With HSE, we obtain for Ba3SrTa2O9 (P63/m) a unit cell volume (30 atoms) of 496.2 Å³ and a volume per atom of 16.54 Å³.

Calculations on VCu5 (P2/m) with MACE-MPA-0 (machine-learned potential) yield a unit cell volume (Z = 1) of 75.12 Å³.

With HSE, we obtain for Ga2Ag2TeSe3 (C2) a unit cell volume of 424.0 Å³, a number of formula units Z of 2 and a volume per atom of 26.50 Å³.

With GGA-PBEsol, we obtain for ordered GaP0.5Sb0.5 (P-4m2) a unit-cell volume (4 atoms) of 96.18 Å³.

With EAM (force field), we obtain for Al4PdCu3Zr4 (P2/m) a cell volume (Z = 1) of 202.9 Å³.

Calculations on KIF (I4/mmm) with PET-MAD-S 1.6 (machine-learned potential) yield a cell volume of 331.5 Å³ and a number of formula units Z of 4.

Calculations on lead diselenide (PbSe2) (P42/mnm) with r²SCAN yield a unit cell volume of 185.9 Å³ and a number of formula units Z of 2.

With SevenNet-l3i5 (machine-learned potential), we obtain for CrAgRb2F6 (Fm-3m) a cell volume V (Z = 4) of 686.0 Å³ and a volume per atom of 17.15 Å³.

Calculations on full-Heusler InCo2Fe with PET-OMat-S (machine-learned potential) yield a unit cell volume of 213.0 Å³, a number of atoms in the cell of 16 and a volume per atom of 13.32 Å³.

With GGA-PBEsol, we obtain for copper (Cu) a cell volume V of 45.80 Å³ and a number of atoms in the cell of 4.

With r²SCAN, we obtain for Re2Ti (I4/mmm) a volume of the unit cell (6 atoms) of 89.34 Å³.

With DFT-LDA, we obtain for SnInLi2 (Fm-3m) a conventional cell volume (16 atoms) of 293.6 Å³.

With GGA-PBEsol, we obtain for Sn2PbSe3 (P-3m1) a volume of the conventional unit cell (6 atoms) of 162.1 Å³.

With r²SCAN, we obtain for GaFeSi (F-43m) (remark: doubtful: a missing or small moment may come from starting with too little spin, or none) a unit cell volume of 165.6 Å³ and a number of formula units Z of 4.

Calculations on Ir2Rh3Ba2B4 (Fmmm) with r²SCAN yield a cell volume of 666.6 Å³, a number of formula units Z of 4 and a volume per atom of 15.15 Å³.

Calculations on AlGa4In3As8 (Pm) with HSE yield a unit cell volume (16 atoms) of 399.1 Å³.

Calculations on Cu2AgO4 (Imma) with GGA-PBEsol yield a unit cell volume of 350.7 Å³ and a number of formula units Z of 4.

With MEAM (force field), we obtain for L12 Pd3Ni a cell volume V (Z = 1) of 55.95 Å³ and a volume per atom of 13.99 Å³.

With r²SCAN, we obtain for BaSn3O4 (R3m) a volume of the conventional unit cell (hexagonal axes, Z = 3) of 493.0 Å³.

With r²SCAN, we obtain for Ta2Sn (P63/mmc) a cell volume of 113.6 Å³ and a number of atoms in the cell of 6.

With GAM, we obtain for AgNi2Zr5 (P-4m2) a unit cell volume (Z = 1) of 155.8 Å³.

Calculations on Pb2ZrTiO6 (Amm2) with MACE-MPA-0 (machine-learned potential) yield a volume of the unit cell (20 atoms) of 297.6 Å³.

Calculations on KSbSe2 (P2/c) with PET-MAD-S 1.6 (machine-learned potential) yield a unit cell volume (Z = 4) of 530.8 Å³ and a volume per atom of 33.18 Å³.

With GGA-PBEsol, we obtain for Sn3Au2 (P63/mmc) a conventional cell volume (Z = 2) of 238.5 Å³.